r2SCAN predicts that Ni2CoS3 (space group P3m1) has an energy above the convex hull of 61 meV atom⁻¹, a cohesive energy Ec of 4.25 eV/atom, an electronic DOS g(EF) of 0.47 per eV per atom, a Sommerfeld parameter γ from the bare DOS at EF of 6.66 mJ/(mol K²) and a volumetric mass density of 4.59 g/cm^3.
r2SCAN predicts that Zr₂Cu₇ (space group C2/m, monoclinic) has an energy above the convex hull of 6 meV atom⁻¹, a cohesive energy Ec of 4.46 eV/atom, an electronic DOS g(EF) of 0.64 per eV per atom, a Sommerfeld parameter γ from the bare DOS at EF of 13.50 mJ/(mol K²) and a volumetric mass density of 8.42 g/cm^3.
r2SCAN+rVV10 predicts that Tl2AgNpCl8 (space group P2/m) has an energy above the convex hull of 92 meV atom⁻¹, a cohesive energy Ec of 3.37 eV/atom, an electronic DOS g(EF) of 0.13 per eV per atom, a Sommerfeld parameter γ from the bare DOS at EF of 3.7 mJ/(mol K²), a volumetric mass density of 4.78 g/cm^3 and a formation energy with SOC of -1.395 eV/atom.
r2SCAN predicts that Au₅Ge₂Sb₂ (space group C2/m, monoclinic) has an energy above the convex hull of 129 meV atom⁻¹, a cohesive energy Ec of 3.23 eV/atom, an electronic DOS g(EF) of 0.42 per eV per atom, a Sommerfeld parameter γ from the bare DOS at EF of 8.82 mJ/(mol K²), a volumetric mass density of 11.21 g/cm^3 and a formation energy with SOC of 0.095 eV/atom.
r2SCAN predicts that LaCo₂Ga₂ (space group Fmmm, orthorhombic) has an energy above the convex hull of 195 meV atom⁻¹, a cohesive energy Ec of 4.11 eV/atom, an electronic DOS g(EF) of 0.43 per eV per atom, a Sommerfeld parameter γ from the bare DOS at EF of 5.10 mJ/(mol K²) and a volumetric mass density of 7.52 g/cm^3.
r2SCAN predicts that ScAuGe (space group Pnma, orthorhombic) has an energy above the convex hull of 27 meV atom⁻¹, a cohesive energy Ec of 4.54 eV/atom, an electronic DOS g(EF) of 0.12 per eV per atom, a Sommerfeld parameter γ from the bare DOS at EF of 0.87 mJ/(mol K²), a volumetric mass density of 9.58 g/cm^3 and a formation energy with SOC of -0.777 eV/atom.
r2SCAN predicts that ZrTl (space group P4/mmm, tetragonal) has an energy above the convex hull of 0.0 meV atom⁻¹, a cohesive energy Ec of 4.05 eV/atom, an electronic DOS g(EF) of 0.58 per eV per atom, a Sommerfeld parameter γ from the bare DOS at EF of 2.72 mJ/(mol K²), a volumetric mass density of 10.9 g/cm^3 and a formation energy with SOC of -0.215 eV/atom.
r2SCAN gives Sc₄Pt₂CuZn (space group R3̄m, rhombohedral) an energy above the convex hull of 2 meV atom⁻¹, a cohesive energy Ec of 4.97 eV/atom, an electronic DOS g(EF) of 0.55 per eV per atom, a Sommerfeld parameter γ from the bare DOS at EF of 10.40 mJ/(mol K²), a volumetric mass density of 8.23 g/cm^3 and a formation energy with SOC of -0.861 eV/atom.
r2SCAN gives LaPt2B (space group P6222) an energy above the convex hull of 0.0 meV atom⁻¹, a cohesive energy Ec of 6.38 eV/atom, an electronic DOS g(EF) of 0.26 per eV per atom, a Sommerfeld parameter γ from the bare DOS at EF of 2.48 mJ/(mol K²), a volumetric mass density of 12.62 g/cm^3 and a formation energy with SOC of -0.978 eV/atom.
r2SCAN predicts that Mg₁₂Ag₆Al (space group R3̄, rhombohedral) has an energy above the convex hull of 74 meV atom⁻¹, a cohesive energy Ec of 2.26 eV/atom, an electronic DOS g(EF) of 0.31 per eV per atom, a Sommerfeld parameter γ from the bare DOS at EF of 13.7 mJ/(mol K²) and a volumetric mass density of 4.40 g/cm^3.
r2SCAN+rVV10 gives SrBi₂ (space group Cmcm, orthorhombic) an energy above the convex hull of 0.0 meV atom⁻¹, a cohesive energy Ec of 3.07 eV/atom, an electronic DOS g(EF) of 0.29 per eV per atom, a Sommerfeld parameter γ from the bare DOS at EF of 2.04 mJ/(mol K²), a volumetric mass density of 8.41 g/cm^3 and a formation energy with SOC of -0.727 eV/atom.
r2SCAN predicts that Co₂Pd (space group I4/mmm, tetragonal) has an energy above the convex hull of 64 meV atom⁻¹, a cohesive energy Ec of 4.47 eV/atom, an electronic DOS g(EF) of 0.80 per eV per atom, a Sommerfeld parameter γ from the bare DOS at EF of 5.64 mJ/(mol K²) and a volumetric mass density of 10.07 g/cm^3.
r2SCAN gives PtSn₂ (space group P2₁/c, monoclinic) an energy above the convex hull of 14 meV atom⁻¹, a cohesive energy Ec of 4.49 eV/atom, an electronic DOS g(EF) of 0.43 per eV per atom, a Sommerfeld parameter γ from the bare DOS at EF of 3.06 mJ/(mol K²), a volumetric mass density of 10.31 g/cm^3 and a formation energy with SOC of -0.404 eV/atom.
r2SCAN predicts that YFeAl3 (space group Pnma) has an energy above the convex hull of 88 meV atom⁻¹, a cohesive energy Ec of 4.29 eV/atom, an electronic DOS g(EF) of 0.37 per eV per atom, a Sommerfeld parameter γ from the bare DOS at EF of 4.40 mJ/(mol K²) and a volumetric mass density of 4.19 g/cm^3.
r2SCAN gives Y2MgIr2 (space group C2/c) an energy above the convex hull of 28 meV atom⁻¹, a cohesive energy Ec of 5.61 eV/atom, an electronic DOS g(EF) of 0.36 per eV per atom, a Sommerfeld parameter γ from the bare DOS at EF of 4.25 mJ/(mol K²), a volumetric mass density of 9.17 g/cm^3 and a formation energy with SOC of -0.759 eV/atom.
r2SCAN gives La₅Ni₆Al₁₁ (space group Cmmm, orthorhombic) an energy above the convex hull of 65 meV atom⁻¹, a cohesive energy Ec of 4.52 eV/atom, an electronic DOS g(EF) of 0.37 per eV per atom, a Sommerfeld parameter γ from the bare DOS at EF of 19.4 mJ/(mol K²) and a volumetric mass density of 5.44 g/cm^3.
r2SCAN gives BaIn₈ (space group I4/mmm, tetragonal) an energy above the convex hull of 88 meV atom⁻¹, a cohesive energy Ec of 2.56 eV/atom, an electronic DOS g(EF) of 0.42 per eV per atom, a Sommerfeld parameter γ from the bare DOS at EF of 8.82 mJ/(mol K²) and a volumetric mass density of 6.81 g/cm^3.
r2SCAN predicts that CuNiIO₆ (space group P4₂nm, tetragonal) has an energy above the convex hull of 4 meV atom⁻¹, a cohesive energy Ec of 3.57 eV/atom, an electronic DOS g(EF) of 0.04 per eV per atom, a Sommerfeld parameter γ from the bare DOS at EF of 0.81 mJ/(mol K²), a volumetric mass density of 6.18 g/cm^3 and a formation energy with SOC of -0.579 eV/atom.
r2SCAN+rVV10 predicts that Ce₄N₂Te₂Se (space group C2/m, monoclinic) has an energy above the convex hull of 0.0 meV atom⁻¹, a cohesive energy Ec of 5.77 eV/atom, an electronic DOS g(EF) of 0.82 per eV per atom, a Sommerfeld parameter γ from the bare DOS at EF of 17.37 mJ/(mol K²), a volumetric mass density of 6.63 g/cm^3 and a formation energy with SOC of -1.913 eV/atom.
r2SCAN predicts that WFe₅Al₄ (space group P4/mmm, tetragonal) has an energy above the convex hull of 83 meV atom⁻¹, a cohesive energy Ec of 4.70 eV/atom, an electronic DOS g(EF) of 0.52 per eV per atom, a Sommerfeld parameter γ from the bare DOS at EF of 12.2 mJ/(mol K²), a volumetric mass density of 7.48 g/cm^3 and a formation energy with SOC of -0.130 eV/atom.
r2SCAN gives Ca3MgIn2 (space group P4/mmm) an energy above the convex hull of 25 meV atom⁻¹, a cohesive energy Ec of 2.55 eV/atom, an electronic DOS g(EF) of 0.54 per eV per atom, a Sommerfeld parameter γ from the bare DOS at EF of 7.68 mJ/(mol K²) and a volumetric mass density of 3.55 g/cm^3.
r2SCAN+U gives YbCu₃Fe₄O₁₂ (space group Im3̄, cubic) an energy above the convex hull of 35 meV atom⁻¹, an electronic DOS g(EF) of 0.21 per eV per atom, a Sommerfeld parameter γ from the bare DOS at EF of 10.2 mJ/(mol K²), a volumetric mass density of 6.50 g/cm^3 and a formation energy with SOC of -1.549 eV/atom.
r2SCAN gives ZrFeAs₂ (space group P4/nmm, tetragonal) an energy above the convex hull of 35 meV atom⁻¹, a cohesive energy Ec of 4.71 eV/atom, an electronic DOS g(EF) of 0.44 per eV per atom, a Sommerfeld parameter γ from the bare DOS at EF of 4.20 mJ/(mol K²) and a volumetric mass density of 7.30 g/cm^3.
r2SCAN predicts that Ba2PtZn7 (space group P-4m2) has an energy above the convex hull of 91 meV atom⁻¹, a cohesive energy Ec of 2.31 eV/atom, an electronic DOS g(EF) of 0.58 per eV per atom, a Sommerfeld parameter γ from the bare DOS at EF of 13.7 mJ/(mol K²), a volumetric mass density of 7.14 g/cm^3 and a formation energy with SOC of -0.297 eV/atom.